DFT results

crystal	symmetry	case	method	remark	result	experiment
Be3HgZn3Te7	R3m	-	SevenNet-0 (machine-learned potential)	-	energy of formation -0.36 eV per atom	-
cubic SrVO3	Pm-3m	+2.25% shear strain between [110] and [001]	r²SCAN	-	mean distance to the nearest neighbour 2.075 Å; shortest distance from Sr to its first shell of neighbours 2.694 Å; longest distance from Sr to its first shell of neighbours 2.737 Å	-
MgCo6P4	P-6m2	-	r²SCAN	-	plasma frequency 2.30 eV; rms Fermi velocity 2.38 ×10⁵ m/s; resistivity times mean free path 25.9 ×10⁻¹⁶ Ω m²; lowest plasma frequency 2.09 eV; highest plasma frequency 2.68 eV; resistivity times mean free path along best axis 17.7 ×10⁻¹⁶ Ω m²	-
Cs<sub>2</sub>BeCrS<sub>4</sub>	Fddd	-	r²SCAN+rVV10	-	quadrupole coupling size (Be) 0.058 MHz; highest NQR line (Be) 0.030 MHz; field gradient Vzz (Cr) -1.98 ×10²¹ V/m²; field gradient's asymmetry (Cr) 0.01; quadrupole coupling size (Cr) 7.17 MHz; highest NQR line (Cr) 3.58 MHz	-
sulvanite-type copper tantalum telluride	-	-	r²SCAN+rVV10 and r²SCAN	-	mean longitudinal polar phonon 18 meV	-
Ca<sub>2</sub>Ir<sub>7</sub>Al<sub>12</sub>	P-6	-	r²SCAN	-	plasma frequency 3.07 eV; rms Fermi velocity 4.23 ×10⁵ m/s; resistivity times mean free path 24.5 ×10⁻¹⁶ Ω m²; lowest plasma frequency 1.85 eV; highest plasma frequency 4.63 eV; resistivity times mean free path along best axis 11.7 ×10⁻¹⁶ Ω m²	-
polar orthorhombic hafnium dioxide	Pca2<sub>1</sub>	-3% [010] uniaxial strain, lateral dimensions fixed	HLE16	-	calculated band gap 4.48 eV	unstrained HfO2 (monoclinic, P21/c): band gap 5.7 eV
YMnFe<sub>4</sub>	F-43m	-	r²SCAN	-	plasma frequency 3.48 eV; rms Fermi velocity 2.35 ×10⁵ m/s; resistivity times mean free path 12.7 ×10⁻¹⁶ Ω m²; spin polarisation of current 26 %	-
MoCuAl	P4/nmm	-	r²SCAN	-	resistivity times mean free path, ρλ (along c) 47.15 10⁻¹⁶ Ω m²	-
InAs/Al<sub>0.5</sub>Ga<sub>0.5</sub>As<sub>0.3125</sub>Sb<sub>0.6875</sub> heterojunction, (001) orientation, at the in-plane lattice constant of GaSb	-	-	HSE06+SOC	-	electron barrier from the first layer into the second 1.04 eV; hole barrier from the first layer into the second -0.275 eV; calculated first layer's gap 0.263 eV; calculated second layer's gap 1.02 eV	-
TaAu<sub>4</sub>Zn<sub>5</sub>	P4/mmm	-	r²SCAN	-	bulk modulus 144 GPa	-
LaCuO<sub>2</sub>	P6<sub>3</sub>/mmc	-	r²SCAN	-	lowest optical phonon at the zone centre (negative if imaginary) 30.36 cm⁻¹; mean electronic relative permittivity 4.569; long-wavelength refractive index (mean over directions) 2.138; birefringence (extraordinary less ordinary index) -0.134	-
Ti<sub>4</sub>PdCu	P4/mmm	lattice fixed to that of Zr<sub>4</sub>PdCu	BLYP	-	density of states within about 0.2 eV of the Fermi level 0.950 states/eV per atom	-
Ni2In-type strontium dihydride	-	-	r²SCAN+SOC	-	undoped conductivity over relaxation time (a, 900 K) 0.00012 ×10¹⁸ per Ω m s; undoped conductivity over relaxation time (c, 900 K) 6.5e-05 ×10¹⁸ per Ω m s	-
La<sub>3</sub>SnO<sub>6</sub>	R-3	(10-11) facet, outermost layer half a plane of Sn, subsurface O, from the bulk band edges	HSE06	-	surface ionization energy 4.22 eV	-
RbPdH<sub>2</sub>F<sub>8</sub>	P-1	-	r²SCAN	-	electron mass (at 12° from b) 3.1 m_e; electron mass (at 11° from a) 17 m_e	-
Mg<sub>15</sub>V	P-6m2	-	r²SCAN	-	elastic constant (C11) 77.9 GPa; elastic constant (C12) 28.7 GPa; elastic constant (C13) 19.8 GPa; elastic constant (C33) 88.2 GPa; elastic constant (C44) 27.7 GPa	-
Na<sub>2</sub>YIrO<sub>6</sub>	P2<sub>1</sub>/c	-	r²SCAN	-	energy of formation -1.83 eV per atom	-
SrMgIn<sub>2</sub>Al	I-4m2	neutral point defect V<sub>Al</sub>, supercell of 25 atoms	r²SCAN	-	mean outward shift of the defect site's first shell of neighbours -0.051 Å; largest shift of a host atom 0.052 Å	-
niobyl arsenate (NbAsO<sub>5</sub>)	P4/nmm	-	HSE06	-	calculated band gap 5.10 eV	-
RuSbAs	Pmn2<sub>1</sub>	-	r²SCAN	-	elastic constant (C44) 132 GPa; elastic constant (C55) 119 GPa; elastic constant (C66) 63.3 GPa	-
Ca<sub>6</sub>In<sub>3</sub>Al	P2<sub>1</sub>/m	-	r²SCAN	-	states at the Fermi level per eV per atom of its element (Ca 3d) 0.28; states at the Fermi level per eV per atom of its element (In 5s) 0.023; states at the Fermi level per eV per atom of its element (In 5p) 0.31; states at the Fermi level per eV per atom of its element (Al 3p) 0.61	-
antiperovskite Ca<sub>3</sub>SnO	-	-	r²SCAN	-	distance to the next valence band 0.00 eV	-
Cs<sub>2</sub>PtS<sub>2</sub>	Immm	-	PET-OMAD-S (machine-learned potential)	without LO-TO splitting	top optical phonon 340 cm⁻¹	-